Formula & Symmetry & System & Method & Result \\
\hline
tetragonal thallium silver copper fluoride Tl2AgCu2F7 & I4/mmm, no. 139 & - & r²SCAN+U & net spin moment 0.0 Bohr magnetons per atom \\
MgHfZr & P4/nmm & - & r2SCAN & ⟨V_Bader⟩(Mg) 15.7 Å³; ⟨V_Bader⟩(Hf) 22.3 Å³; ⟨V_Bader⟩(Zr) 29.7 Å³ \\
rhombohedral Nb2W5 intermetallic & R-3m, no. 166 & (0001) in-plane biaxial strain of -0.5% & r2SCAN & density of states within about 0.2 eV of the Fermi energy 0.379 states/eV per atom; E_strain 1.096 meV per atom; mean biaxial stress (tension positive) -1.995 GPa \\
hexagonal ErPtSn intermetallic & P-62m, no. 189 & - & r2SCAN & Drude plasma frequency 3.08 eV; √⟨v_F²⟩ 5.17 ×10⁵ m/s; ρ·λ 27.9 ×10⁻¹⁶ Ω m²; minimum plasma frequency 2.39 eV; ħω_p (max) 4.13 eV; resistivity–mean free path product along the best axis 15.1 ×10⁻¹⁶ Ω m² \\
FeIn2SnO6 & P1 & - & r²SCAN+U & single-crystal elastic constant C11 284 GPa; single-crystal elastic constant C12 158 GPa; single-crystal elastic constant C13 121 GPa; single-crystal elastic constant C22 276 GPa; single-crystal elastic constant C23 114 GPa; single-crystal elastic constant C33 214 GPa \\
trigonal cesium lithium plutonium bromide Cs3LiPu2Br9 & P-3m1, no. 164 & - & r²SCAN+rVV10 & N(E_F) with SOC 0.48 per eV per atom \\
monoclinic lead tin selenide Pb3SnSe4 & C2/m, no. 12 & - & HISS & atomic volume 29 A^3/atom \\
orthorhombic ClO3ScTe & Pnma, no. 62 & - & r2SCAN & main component V_zz of the EFG tensor at Sc -4.91 ×10²¹ V/m²; EFG asymmetry (Sc) 0.65; modulus of the scandium nuclear quadrupole coupling e²Qq/h 26.1 MHz; position of the highest-frequency peak in the scandium NQR spectrum 5.35 MHz; main component V_zz of the EFG tensor at Te -46.8 ×10²¹ V/m²; EFG asymmetry (Te) 0.32 \\